Calculated properties

When double perovskite Ca2FeOsO6 is calculated with r2SCAN+U, the unit-cell volume (Z = 2) is 227.6 Å³.

We ran SevenNet-l3i5 (machine-learned potential) on lithium niobite (#194) and found that its unit cell volume is 79.21 Å³ and its number of formula units Z is 2.

We ran DFT (PBEsol) on CaZrP2 (#166) and found that its unit cell volume (hexagonal axes) is 245.3 Å³, its number of formula units Z is 3 and its volume per atom is 20.44 Å³.

When V2MoCu (#129) is calculated with r2SCAN+D3(BJ), the unit cell volume is 105.5 Å³ and the number of atoms in the cell is 8.

When SrNiZnGe2 (I4mm) is calculated with r2SCAN+rVV10, the conventional cell volume (Z = 2) is 187.0 Å³.

We ran hybrid DFT (HSE06) on Cu2SiS3 (Cmc21) and found that its unit-cell volume is 428.6 Å³ and its number of atoms in the cell is 24.

When Ti6Ga2C5 (P-3m1) is calculated with DFT (r2SCAN), the unit cell volume is 155.6 Å³ and the number of atoms in the cell is 13.

When NiAg (#221) is calculated with DFT (PBEsol), the unit cell volume is 26.89 Å³ and the number of formula units Z is 1.

We ran r2SCAN+rVV10 on Cs4Y3NpS8 (#166) and found that its volume of the unit cell (hexagonal axes, 48 atoms) is 1397 Å³.

When Y6ScZn2 (C2/m) is calculated with DFT (r2SCAN), the unit cell volume (Z = 2) is 493.6 Å³ and the volume per atom is 27.42 Å³.

We ran hybrid DFT (HSE06) on Ni2CuIn5 (#44) and found that its cell volume is 317.8 Å³ and its number of atoms in the cell is 16.

When In2Ga2Te3S (#63) is calculated with PET-OMAD-S (machine-learned potential), the conventional cell volume is 869.8 Å³ and the number of atoms in the cell is 32.

When FeB3 (#187) is calculated with DFT (r2SCAN), the unit cell volume is 29.52 Å³ and the number of formula units Z is 1.

When W3Nb3Pt2 (#115) is calculated with DFT (PBEsol), the volume of the unit cell (8 atoms) is 128.5 Å³.

When β-strontium cyanamide is calculated with DFT (PBEsol), the unit cell volume (hexagonal axes) is 202.3 Å³ and the number of formula units Z is 3.

We ran PET-OMat-S (machine-learned potential) on wurtzite indium arsenide and found that its unit cell volume is 118.8 Å³ and its number of atoms in the cell is 4.

When GaSH (#187) is calculated with HISS, the unit-cell volume is 35.03 Å³ and the number of formula units Z is 1.

When Nb (Im-3m) is calculated with DFT (PBE), the cell volume is 36.14 Å³, the number of atoms in the cell is 2 and the volume per atom is 18.07 Å³.

When ZrIr (#221) is calculated with DFT (r2SCAN), the conventional cell volume (2 atoms) is 35.72 Å³.

We ran CHGNet 0.3.0 (machine-learned potential) on ScSr2VO6 (P4/mmm) and found that its volume of the unit cell is 128.0 Å³, its number of atoms in the cell is 10 and its volume per atom is 12.80 Å³.

When Ta3NbC4 (#12) is calculated with DFT (PBEsol), the volume of the conventional unit cell is 175.6 Å³, the number of formula units Z is 2 and the volume per atom is 10.98 Å³.

We ran PET-OMat-S (machine-learned potential) on Pt2Ga3 (P-3m1) and found that its unit cell volume is 85.22 Å³ and its number of atoms in the cell is 5.

We ran DFT (PBEsol) on SrMgAg2Zn2 (#164) and found that its cell volume V is 126.2 Å³ and its number of formula units Z is 1.

We ran DFT (r2SCAN) on Ca2Ag (#140) and found that its conventional cell volume is 374.1 Å³ and its number of atoms in the cell is 12.

When SnSb4As3 (R3m) is calculated with DFT (r2SCAN), the volume of the conventional unit cell (hexagonal axes, 24 atoms) is 678.5 Å³ and the volume per atom is 28.27 Å³.

We ran r2SCAN+U on CoFeV4O12 (#1) and found that its unit cell volume (Z = 1) is 243.0 Å³ and its volume per atom is 13.50 Å³.

When TaVSiC3 (#156) is calculated with PET-OMat-S (machine-learned potential), the cell volume (Z = 1) is 72.60 Å³.

We ran MACE-MPA-0 (machine-learned potential) on LaInSeS (Pm) and found that its unit cell volume is 103.9 Å³, its number of atoms in the cell is 4 and its volume per atom is 25.98 Å³.

We ran DFT (PBE) on Rb2Zn3(SeO3)4 (#14) and found that its unit-cell volume (84 atoms) is 1593 Å³.

We ran MEAM (force field) on MnFe4Co3 (#35) and found that its unit cell volume (Z = 2) is 184.4 Å³.

When CdY2ScC (#123) is calculated with hybrid DFT (HSE06), the volume of the unit cell is 111.4 Å³ and the number of formula units Z is 1.

We ran DFT (LDA) on Hf4Ru3Co (#47) (remark: doubtful) and found that its conventional cell volume is 125.8 Å³ and its number of formula units Z is 1.